Compound, Symmetry, Case, Method, Remark, Result
monoclinic MnP4O12, P21, -, r2SCAN+U, -, bulk modulus 33 GPa
rhombohedral CaSn(BO3)2, R-3, Ca-site vacancy, HSE06 hybrid DFT, further charges may be stable, trap level Et − Ev (-/3+) 1.19 eV; trap depth Ec − Et (-/3+) 4.69 eV; trap level Et − Ev (2-/-) 1.37 eV; trap depth Ec − Et (2-/-) 4.51 eV
Sr3WO6, P21/c, "Ho on Sr's site, site 2a at 0 0 0", r2SCAN with HSE06 band edges, further charges may be stable, number of unpaired spins in the +1 charge state (4f electrons not counted) 0.00; number of unpaired spins in the 0 charge state (4f electrons not counted) 1
rhombohedral BiMg2RhO6, R3, -, r2SCAN meta-GGA, -, C15 2.4 GPa
trigonal Bi4As2S3, P-3m1, -, r2SCAN+rVV10, -, rigidity modulus 28.2 GPa; E 69.5 GPa; Poisson ratio (ν) 0.24; D_calc 7.57 g cm⁻³; bulk modulus (K) 40.1 GPa; Ranganathan–Ostoja-Starzewski anisotropy index 1.5
YFeIn4, Cmcm, -, r2SCAN meta-GGA, -, NN Fe–In separation 2.66 Å; minimum In–In interatomic distance 3.04 Å; NN Y–Fe separation 3.22 Å
tetragonal ZnAs2 (zinc diarsenide), P43212, "substitutional N on the As site, 8b site (0.0, 0.98, 0.87), under growth conditions most favorable to the defect", r2SCAN with HSE06 band edges, further charges may be stable, formation energy in the 0 charge state with the Fermi level at the valence band maximum 2.41 eV
I4/mmm Pt2Si(112) on P21/c LaVO4(010), -, -, r2SCAN+rVV10, -, shortest nearest-neighbor distance across the interface 1.69 Å; potential step due to the interface dipole 0.83 eV
monoclinic ScSe2, C2/m, -, r2SCAN meta-GGA, -, electric field gradient Vzz at Sc -1.60 ×10²¹ V/m²; scandium electric field gradient (EFG) asymmetry parameter 0.44; Sc quadrupolar coupling constant CQ (absolute value) 8.53 MHz; max. NQR freq. (Sc) 1.79 MHz
tetragonal Li2InGaTe4, I-42m, -, PET-OMat-S (machine-learned potential), -, G_Hill 12.00 GPa; VRH Young's modulus 31.19 GPa; single-crystal elastic constant C11 38.10 GPa; single-crystal elastic constant C12 25.29 GPa; single-crystal elastic constant C13 17.82 GPa; single-crystal elastic constant C33 36.86 GPa
orthorhombic MgSe2, Pnnm, -, r2SCAN+rVV10, -, ΔHf -1.0 eV atom⁻¹
monoclinic Np(HF2)F4, C2/m, -, r2SCAN+rVV10, -, magnetic moment at the Np site 1.74 Bohr magnetons
trigonal BaLaCu2Ge2, P-3m1, -, OFR2, doubtful: it includes the strain energy of another functional's geometry, ΔHf -0.6 eV atom⁻¹
monoclinic CaMnTe2O8, C2/m, -, r2SCAN+rVV10, -, electron band mass 1.36 mₑ
tetragonal FeNiIr2, I4/mmm, -, r2SCAN meta-GGA, -, resistivity–mean free path product along the worst axis 16.0 ×10⁻¹⁶ Ω m²
Eu5Ta4O15, P-3m1, -, r2SCAN meta-GGA, -, mean atoms-in-molecules (AIM) charge on Eu 1.67 e; mean atoms-in-molecules (AIM) charge on Ta 2.93 e; mean atoms-in-molecules (AIM) charge on O -1.34 e
Sr2NiRh3Ga4, P-4m2, -, r2SCAN meta-GGA, -, "abs. cross section per particle volume (small sphere in water, 400–700 nm) 21 μm²/μm³; abs. cross section per particle volume (small sphere in water, 700–1350 nm) 4.7 μm²/μm³"
hexagonal LaZnAsN, P63mc, -, r2SCAN meta-GGA, -, interband contribution to ε2 at 3 eV 0.09; interband contribution to ε2 at 5 eV 12
trigonal Ba3PuZr2O9, P-3m1, -, r2SCAN meta-GGA, -, convex hull distance ΔE_hull 17 meV/atom; cohesive energy 6.58 eV atom⁻¹; D_calc 6.97 g cm⁻³; ΔHf (incl. SOC) -3.507 eV atom⁻¹
HfGa2/GaN(000-1) interface, -, -, r2SCAN meta-GGA, -, interfacial energy γ 0.92 J m⁻²
monoclinic Ca5As4P4, C2/m, -, r2SCAN meta-GGA, -, ΔHf -1.0 eV atom⁻¹
Zr3TaC2N2, R-3m, -, WC, -, density of states N(E) averaged over approximately EF ± 0.2 eV 0.301 states/eV per atom
ZrSnSb, Fddd, -, r2SCAN meta-GGA, -, "abs. cross section per particle volume (small sphere in water, 400–700 nm) 11 μm²/μm³; abs. cross section per particle volume (small sphere in water, 700–1350 nm) 4.1 μm²/μm³"
rhombohedral Na3PtRh3O8, R-3m, -, r2SCAN meta-GGA, -, convex hull distance ΔE_hull 15 meV/atom; cohesive energy 4.42 eV atom⁻¹; D_calc 6.70 g cm⁻³; ΔHf (incl. SOC) -1.227 eV atom⁻¹
rhombohedral NaLi2MoF6, R-3, -, DFT-LDA, -, net magnetic moment μ 0.3 μB/atom
monoclinic BaCu3Ga5, P21/c, -, r2SCAN meta-GGA, -, volume 18 Å³ per atom
monoclinic B5P2AsSb2, C2, -, TASK, -, theoretical band gap 1.4 eV
orthorhombic GaTeCl, Pnnm, substitutional Si on the Ga site, r2SCAN+rVV10 with HSE06 band edges, -, "ZPL energy for hole capture by the 0 charge state 2.02 eV; dFC (hole capture, initial charge state 0) 0.69 eV; mean phonon energy ħω for hole capture at q = 0 17 meV; HR factor S, lower limit (h⁺ capture, charge state 0) 41.3; ΔEb (classical, nonradiative hole capture, q = 0) 0.65 eV; luminescence peak if a centre of charge 0 captures a hole radiatively 1.34 eV"
monoclinic InGa2As3, Cc, temperature: 300 K, r2SCAN+rVV10, -, median MFP of heat-carrying phonons 270 nm; median group velocity of heat-carrying phonons 2.5 km s⁻¹; median lifetime of heat-carrying phonons 100 ps
trigonal In4Al2P3Sb3, P3m1, -, MACE-MPA-0 (machine-learned potential), -, bulk modulus 54 GPa
monoclinic Y2Si2S7, C2/m, -, HSE06 hybrid DFT, -, theoretical band gap 2.5 eV
tetragonal ordered AgCl0.5Br0.5, I-42d, "(110) surface, 10.6 Å thick film", DFT-LDA, -, conduction band minimum below the vacuum level 5.1 eV